Computed values

Within r2SCAN-L, GaIn3P3Sb [R3m] (remark: doubtful: it includes the strain energy of another functional's geometry) is found to have a formation energy per atom of -0.31 eV/atom. Within r²SCAN, ThSi2-type BaGe2 [I4_1/amd] is found to have a formation energy per atom of -0.58 eV/atom. Within r²SCAN, PuFr2F6 [P-3m1] is found to have a formation energy per atom of -3.52 eV/atom. AlCo3Si5 [C2/c] was studied in r²SCAN, where its formation energy per atom equals -0.38 eV/atom. Si7C [Pm] was studied in SevenNet-0 (machine-learned potential), where its formation energy per atom equals 0.19 eV/atom. Within r²SCAN, Si2B7P7 [R3m] is found to have a formation energy per atom of -0.30 eV/atom. Within rev-vdW-DF2, TiPt2S6 [P-31m] is found to have a formation energy per atom of -0.73 eV/atom. Ag2ZnSiTe4 [I-42m] was studied in DFT-LDA, where its formation energy per atom equals 0.01 eV/atom.